Calculated properties

AuAg3O2 (R-3m, rhombohedral)
functional: r2SCAN meta-GGA
electric field gradient Vzz at Ag: -20.1 ×10²¹ V/m²
η of the EFG at Ag: 0.06
electric field gradient Vzz at O: 3.17 ×10²¹ V/m²
η of the EFG at O: 0.00
absolute value of eQV_zz/h at the oxygen nucleus: 1.96 MHz
highest-frequency O NQR line: 0.589 MHz

PbZnTi2O6 (C2/c)
functional: r2SCAN meta-GGA
electric field gradient Vzz at Pb: 20.2 ×10²¹ V/m²
η of the EFG at Pb: 0.49
electric field gradient Vzz at Zn: -4.98 ×10²¹ V/m²
η of the EFG at Zn: 0.86
absolute value of eQV_zz/h at the zinc nucleus: 14.7 MHz
highest-frequency Zn NQR line: 3.97 MHz